Computed values

compound & space group & method & remark & result \\
\hline
Ni$_{3}$Sn$_{2}$ with 2/12 substitution of Ni atoms by Cu and 2/8 substitution of Sn atoms by Bi & - & r²SCAN & it fails the test of stability & volume change on formation from the elements -15.3 %; formation enthalpy -0.133 eV/atom; formation energy relative to competing phases 0.066 eV/atom \\
Ba3CoRu2O9 & P-3m1 & r2SCAN+U & - & phonon entropy S$_{ph}$(50 K) 21 J/(mol K); phonon entropy S$_{ph}$(100 K) 87 J/(mol K); phonon entropy S$_{ph}$(200 K) 225 J/(mol K); phonon entropy S$_{ph}$(298 K) 338 J/(mol K); phonon entropy S$_{ph}$(600 K) 572 J/(mol K); phonon entropy S$_{ph}$(1000 K) 756 J/(mol K) \\
Ag(AsF$_{6}$)$_{2}$ & P$\bar{1}$, no. 2 & r2SCAN+rVV10 & - & phonon entropy S$_{ph}$(50 K) 46 J/(mol K); phonon entropy S$_{ph}$(100 K) 117 J/(mol K); phonon entropy S$_{ph}$(200 K) 246 J/(mol K); phonon entropy S$_{ph}$(298 K) 351 J/(mol K); phonon entropy S$_{ph}$(600 K) 578 J/(mol K); phonon entropy S$_{ph}$(1000 K) 760 J/(mol K) \\
SrAuIn$_{6}$ & P4/mmm, no. 123 & r²SCAN & - & energy above the ground-state hull 10 meV per atom; cohesion energy 2.81 eV/atom; D(E$_{F}$) 0.32 per eV per atom; bare linear specific-heat coefficient γ$_{b}$ 6.00 mJ/(mol K²); ρ 7.50 g/cc; ΔE$_{f}$ with SOC -0.371 eV/atom \\